Computed values

Q: What does GGA-PBEsol give for TlFeSe2 [C2/m] (remark: not the ground state; doubtful)?
A: The conventional cell volume (16 atoms) is 366.5 Å³.

Task: estimate the HSE result for Mg2Ge3O8 [P4332].
Answer: unit cell volume 560.6 Å³ and number of atoms in the cell 52

Task: estimate the GGA-PBE result for Nb5P6 [P63/mcm].
Answer: unit cell volume (Z = 2) 373.5 Å³ and volume per atom 16.98 Å³

Task: estimate the r2SCAN+rVV10 result for Ir2Sb3As3 [R-3, rhombohedral].
Answer: volume of the unit cell (hexagonal axes, 96 atoms) 2113 Å³

Task: estimate the r²SCAN result for AgCdSbS4 [I-4, tetragonal].
Answer: unit cell volume 375.1 Å³ and number of atoms in the cell 14

Task: estimate the HSE result for CsRbNi2F6 [Fm-3m].
Answer: unit-cell volume (40 atoms) 572.4 Å³

Task: estimate the PET-MAD-S 1.6 (machine-learned potential) result for Pt5Ge [C2/m, monoclinic].
Answer: unit cell volume (Z = 4) 369.9 Å³

Task: estimate the r2SCAN+U result for YFeGe2O7 [C2/m].
Answer: unit cell volume (44 atoms) 545.2 Å³ and volume per atom 12.39 Å³

Task: estimate the OFR2 result for V2Ru3In [P4/mmm, tetragonal].
Answer: unit-cell volume 85.90 Å³ and number of formula units Z 1

Task: estimate the r²SCAN result for NaMgPd2 [P4/mmm].
Answer: unit-cell volume (Z = 1) 68.00 Å³

Q: What does rev-vdW-DF2 give for Ba3Be2Si2 [R-3m]?
A: The unit cell volume (hexagonal axes) is 605.0 Å³ and the number of formula units Z is 3.

Q: What does r²SCAN give for MnGa4 [Im-3m]?
A: The unit cell volume (Z = 2) is 172.7 Å³ and the volume per atom is 17.27 Å³.

Q: What does r²SCAN give for B5N3PAs [Imm2]?
A: The conventional cell volume (20 atoms) is 166.8 Å³.

Task: estimate the GGA-PBEsol result for ZnAuAlO4 [R3m].
Answer: unit cell volume (hexagonal axes) 238.1 Å³, number of atoms in the cell 21 and volume per atom 11.34 Å³

Task: estimate the PET-OMat-S (machine-learned potential) result for LuPtGa2 [P4/mmm, tetragonal].
Answer: cell volume V 72.40 Å³, number of formula units Z 1 and volume per atom 18.10 Å³

Q: What does PET-MAD-S 1.6 (machine-learned potential) give for dipotassium tungstate [C2/m, monoclinic]?
A: The cell volume V is 510.1 Å³, the number of formula units Z is 4 and the volume per atom is 18.22 Å³.